First-principles data

tetragonal TaP [I4₁md, #109]; HSE06; ΔH_f -1.11 eV per atom
hexagonal Sn₂TaS₂ [P6₃/mmc, #194]; r2SCAN+rVV10; magnitude of e²qQ/h at the S site 2.87 MHz; highest zero-field quadrupole resonance frequency of the S nuclei 1.44 MHz
Pd6GaTe [P4/mmm]; r2SCAN; imaginary dielectric function ε_2 (interband only) at 3 eV 13; imaginary dielectric function ε_2 (interband only) at 5 eV 5.8
trigonal HfPbSe₃Te [P3m1, #156]; rVV10; lowest zone-centre optic mode frequency (negative when imaginary) 16.42 cm^-1
rhombohedral ThMo₆Se₈ [R-3, #148], gap: HSE06, wavelength: 1550, thickness: 500; r2SCAN+rVV10 with independent particles and HSE06's gap, where absorption reaches 1 per μm (remark: by direct transitions alone, 0.20 eV above the indirect gap); optical absorption edge taken at α = 1 μm⁻¹ 1.40 eV
hexagonal Sc₃Mg₂Ni₃ [P6₃/mcm, #193]; r2SCAN; C11 130 GPa; C12 70.4 GPa; C13 58.0 GPa; C33 125 GPa; C44 24.8 GPa
orthorhombic Y₂Mo₃O₁₂ [Pba2, #32], O self-interstitial; HSE06; transition level ε(2+/+) measured from the VBM 0.68 eV; transition level ε(2+/+) measured down from the CBM 4.35 eV; transition level ε(+/0) measured from the VBM 1.58 eV; transition level ε(+/0) measured down from the CBM 3.46 eV; transition level ε(0/2−) measured from the VBM 3.22 eV; transition level ε(0/2−) measured down from the CBM 1.82 eV
tetragonal GaB₂N₂P [I-4m2, #119], at a pressure of 9 GPa; r2SCAN; lowest zone-centre optic mode frequency (negative when imaginary) 210.6 cm^-1; orientation-averaged phonon thermal conductivity at 300 K 64.12 W/(m·K); κ_L perpendicular to c at 300 K 75.25 W/(m·K); directionally averaged lattice thermal conductivity at 300 K without isotope scattering 69.06 W/(m·K)
triclinic NaBi₂Cl₇ [P-1, #2]; r2SCAN + SOC; r2SCAN+SOC band gap 2.93 eV
trigonal CsMnVCl₆ [P312, #149], neutral interstitial O, 27 atoms per supercell, pure elements as reference; r2SCAN (remark: doubtful: the reference from which the result counts may be unsound); formation enthalpy 2.50 eV
tetragonal Cu₂GaVS₄ [I-4, #82]; r2SCAN; ΔH_f -0.76 eV per atom
trigonal LiTlMoF₆ [P312, #149]; LDA; density of states N(E) averaged over approximately E_F ± 0.2 eV 0.834 states/eV per atom; near-E_F spin polarization 100 %; maximum site-projected spin moment 1.570 Bohr magnetons